Ba2Sr(PO4)2 (R-3m); HSE06 hybrid DFT; ion-clamped dielectric constant 2.98; index of refraction 1.73; linear birefringence 0.007; sub-bandgap reflectance 0.071; αel 17.5 Å³ per formula unit
Hf1 Pb1 S3 (No. 62); HSE06 hybrid DFT; ion-clamped dielectric constant 7.15; index of refraction 2.67; linear birefringence 0.240; sub-bandgap reflectance 0.208; αel 19.5 Å³ per formula unit
Ag2 As1 K1 O4 (No. 121); HSE06 hybrid DFT; ion-clamped dielectric constant 3.40; index of refraction 1.84; linear birefringence 0.051; sub-bandgap reflectance 0.088; αel 13.0 Å³ per formula unit
As2 F12 Zn1 (No. 2); r²SCAN and r²SCAN+rVV10; ion-clamped dielectric constant 2.18; ionic contribution to the dielectric constant 2.51; index of refraction 1.48; linear birefringence 0.012; sub-bandgap reflectance 0.037; αel 11.9 Å³ per formula unit
Na2 O6 Sn1 Te1 (No. 14); HSE06 hybrid DFT; ion-clamped dielectric constant 3.66; index of refraction 1.91; linear birefringence 0.010; sub-bandgap reflectance 0.098; αel 12.8 Å³ per formula unit
Ba2 Ca1 S6 Sr3 (No. 12); HSE06 hybrid DFT; ion-clamped dielectric constant 4.30; index of refraction 2.07; linear birefringence 0.002; sub-bandgap reflectance 0.122; αel 42.5 Å³ per formula unit
O7 Pb3 Ti2 (No. 139); HSE06 hybrid DFT; ion-clamped dielectric constant 6.71; index of refraction 2.59; linear birefringence 0.045; sub-bandgap reflectance 0.196; αel 25.0 Å³ per formula unit
F8 K4 Nb3 O8 Ta1 (No. 13); r²SCANh; ion-clamped dielectric constant 3.03; min ω_opt(Γ) 29 cm⁻¹; highest optical phonon frequency for q → 0 including the nonanalytic term 908 cm⁻¹